- C6H6ONBr [P21]: r2SCAN+rVV10 ΔE(VB1–VB2) 0.00 eV
- ScHfN₂ [No. 194], neutral missing nitrogen atom: r2SCAN vacancy-induced change in total magnetic moment -1.69 μ_B
- L12 MnPt₃ [No. 221], spins tetrahedral: AM05 largest local magnetic moment (spin contribution) 3.618 μ_B; vs lab value: MnPt3 (Cu3Au type, Pm-3m): ordered moment = 3.6 μB (for Mn, 77 K, neutron diffraction and magnetization)
- C₄H₁₈Cl₆Hg₃N₂O₂S₂ [No. 2]: r2SCAN+rVV10 elastic modulus c24 -5.0 GPa, elastic modulus c25 -1.0 GPa, elastic modulus c26 -2.3 GPa, elastic modulus c34 -1.8 GPa, elastic modulus c35 6.7 GPa, elastic modulus c36 -2.9 GPa
- NaLiZn₂Br₆ [No. 15]: r2SCAN+rVV10 Vzz at the Na nucleus 0.197 ×10²¹ V/m², EFG asymmetry parameter η at the Na site 0.08, Na NQCC (absolute value) 0.495 MHz, highest zero-field quadrupole resonance frequency of the Na nuclei 0.248 MHz, Vzz at the Li nucleus -0.088 ×10²¹ V/m², EFG asymmetry parameter η at the Li site 0.27
- La2MgIr3Al4 [P-4m2]: r2SCAN perceptual lightness L* 77, CIELAB a* 3, b* (CIELAB color) -3, CIELAB chroma 4
- Eu₂Ni₂Al₃ [No. 12]: r2SCAN Ni NQCC (absolute value) 12.4 MHz, highest zero-field quadrupole resonance frequency of the Ni nuclei 6.58 MHz
- K₃Cu₂Br₂Cl₅ [No. 139]: r2SCAN+rVV10 E_f -1.46 eV per atom
- FeSeS [Pmn21], (101) surface, no spin: r2SCAN+rVV10 surface energy γ 1.11 J/m^2
- Sc₂FeC₂ [No. 12]: r2SCAN elastic modulus c11 244 GPa, elastic modulus c12 59.1 GPa, elastic modulus c13 55.9 GPa, elastic modulus c22 306 GPa, elastic modulus c23 54.8 GPa, elastic modulus c33 223 GPa
- Ag₃WCl₈ [No. 21]: r2SCAN+U+rVV10 distance to the convex hull 55 meV atom⁻¹, density ρ 4.33 g/cm3
- CaB₄S₇ [No. 31], interstitial hydrogen: HSE06 ε(-/+) − Ev 1.81 eV, Ec − ε(-/+) 1.96 eV
- UMn₄P₂ [No. 136]: r2SCAN bulk modulus B0 86 GPa
- CrPd₉Sb₂ [No. 123]: r2SCAN+SOC magnetocrystalline anisotropy constant 0.18 MJ/m³, E_MAE 0.21 meV per magnetic atom
- Ir(111) on HfO2(001) (baddeleyite structure): r2SCAN+rVV10 with HSE06 band edges n-type Schottky barrier height 2.30 eV
- C₄H₁₆Cl₄CuN₂O₂ [No. 15]: r2SCAN+rVV10 Cu NQCC (absolute value) 79.1 MHz, highest zero-field quadrupole resonance frequency of the Cu nuclei 39.5 MHz, Vzz at the O nucleus -14.3 ×10²¹ V/m², EFG asymmetry parameter η at the O site 0.81, O NQCC (absolute value) 8.84 MHz, highest zero-field quadrupole resonance frequency of the O nuclei 2.41 MHz
- TaZnAl [No. 129]: PET-OMat-S (machine-learned potential) E_f -0.10 eV per atom
- amorphous As₁₁Ge₄₆S₁₂Se₃₁: r2SCAN+rVV10 (remark: a learned potential made the glass; its conductivities tend to be high) κ_min (Cahill-Pohl, 300 K) 0.41 W/mK, Cahill-Pohl lower limit to the thermal conductivity at high T 0.42 W/mK, P-wave velocity VP 3.06 km/s, shear wave speed 1.73 km/s
- La₄SnBi₂Se [No. 10]: r2SCAN+rVV10 imaginary dielectric function ε2 (interband only) at 3 eV 11, imaginary dielectric function ε2 (interband only) at 5 eV 8.1
- Pm-3m TbHg(100) on Fm-3m BaO(100): r2SCAN+rVV10 (remark: this method failed a lab check: work of separation) work of separation 1.05 J/m^2
- 9R-BaRuO3 [R-3m], -0.8% uniaxial strain along [0001]: r2SCAN average lateral strain 0.211 %
- CrRu [No. 51]: r2SCAN net magnetic moment μ 0.00 μB per atom
- YTa2Ga4 [I4/mmm]: r2SCAN volume-normalised absorption cross-section of a small spherical particle in water over 400–700 nm 11 μm²/μm³, volume-normalised absorption cross-section of a small spherical particle in water over 700–1350 nm 5.9 μm²/μm³
- K₂U₃WO₁₂ [No. 2]: r2SCAN+U cell volume per atom 18.7 A^3/atom